{"compound": "InGa3As4", "space_group": "R3m", "method": "DFT-HSE06", "calculated smallest direct gap [eV]": 0.738, "experiment": "In0.25Ga0.75As (alloy, F-43m): band gap 1.18 eV (film, strained on GaAs, optical measurement)"}